First-principles data

compound  symmetry  theory  result
monoclinic Cl2 F3 Rb5  C2/m, no. 12  r²SCAN+rVV10  unit cell volume 544.8 Å³; number of formula units Z 2
tetragonal Cl1 Li1 Na2 O1  P4/mmm, no. 123  r²SCAN  unit cell volume 77.28 Å³; number of formula units Z 1; volume per atom 15.46 Å³
orthorhombic Ag1 In1 S1 Te1  I2₁2₁2₁, no. 24  PET-OMat-S+D3(BJ) (machine-learned potential)  volume of the conventional unit cell 453.8 Å³; number of atoms in the cell 16; volume per atom 28.36 Å³
orthorhombic Al1 As2 In3 P2  Fmm2, no. 42  SevenNet-0 (machine-learned potential)  volume of the unit cell 839.2 Å³; number of formula units Z 4; volume per atom 26.23 Å³